crystal & space group & method & unit cell volume (44 atoms) [Å³] \\
\hline
Be$_7$C$_2$N$_2$ & P$\bar{4}$m2, no. 115 & r²SCAN & 297.0 \\